CsCuCrTe2Se (P21/m) was studied in r2SCAN+rVV10, where its unsigned quadrupole coupling constant (QCC) of Cu equals 17.6 MHz, its highest Cu NQR frequency equals 9.25 MHz, its electric field gradient V_zz at Cr equals 1.07 ×10²¹ V/m², its Cr quadrupolar asymmetry parameter η_Q equals 0.31, its unsigned quadrupole coupling constant (QCC) of Cr equals 3.88 MHz and its highest Cr NQR frequency equals 1.97 MHz.

Within r2SCAN, Cu₅SiSb (P4/mmm, No. 123) is found to have an average Bader volume of Cu of 12.8 Å^3, an average Bader volume of Si of 13.7 Å^3 and an average Bader volume of Sb of 20.7 Å^3.

Within r2SCAN, Gd6UO12 (R-3) is found to have an energy above the convex hull of 0.0 meV per atom, an energy of cohesion of 7.08 eV per atom, a volumetric mass density of 8.17 g/cm³ and an energy of formation including the spin-orbit interaction of -3.744 eV per atom.

Ir₂ZrK₃O₉ (P6₃/mmc, No. 194) was studied in r2SCAN, where its ΔE_f equals -1.8 eV per atom.

CaCuF4 (Cmc21) was studied in r2SCAN, where its ΔE_f equals -3.0 eV per atom.

Within r2SCAN+rVV10, botallackite (dicopper chloride trihydroxide) is found to have a mean on-site force constant Φ_ii of Cu of 217 N/m, a mean on-site force constant Φ_ii of O of 409 N/m, a mean on-site force constant Φ_ii of H of 260 N/m and a mean on-site force constant Φ_ii of Cl of 43 N/m.

Within r2SCAN+D3(BJ), Hf3PtSe6Te2 (P2/m) is found to have a ΔE_f of -1.2 eV per atom.

Electrons as charge carriers in AgYBaSe₂S (Cmcm, No. 63) was studied in r2SCAN + SOC, where its 600 K Seebeck coefficient when doped to 1e+18 carriers per cubic centimeter equals -535 uV/K, its 600 K Seebeck coefficient when doped to 1e+19 carriers per cubic centimeter equals -338 uV/K, its 600 K Seebeck coefficient when doped to 1e+20 carriers per cubic centimeter equals -158 uV/K and its 600 K Seebeck coefficient when doped to 1e+21 carriers per cubic centimeter equals -48 uV/K.